| compound | symmetry | method | result |
|---|---|---|---|
| GeBSe4 | I41/a | r2SCAN+rVV10 | asymmetry parameter η of the Se EFG tensor 0.77 |
| Bi2Pt7MgP2 | I4/mmm, no. 139 | r2SCAN | asymmetry parameter η of the P EFG tensor 0.00 |
| Pd2PtCu5 | I4/mmm | r2SCAN | asymmetry parameter η of the Pd EFG tensor 0.00 |
| Pt13La3B2 | P6/mmm, no. 191 | r2SCAN | asymmetry parameter η of the B EFG tensor 0.00 |
| PtPd2Ta | I4/mmm, no. 139 | r2SCAN | asymmetry parameter η of the Ta EFG tensor 0.00; Ta NQCC (absolute value) 253 MHz; EFG tensor eigenvalue V_zz for Pd 0.66 ×10²¹ V/m²; asymmetry parameter η of the Pd EFG tensor 0.00 |
| IrMnSb6 | C2/m, no. 12 | r2SCAN+rVV10 | asymmetry parameter η of the Mn EFG tensor 0.96; Mn NQCC (absolute value) 4.99 MHz; highest zero-field quadrupole resonance frequency of the Mn nuclei 1.33 MHz |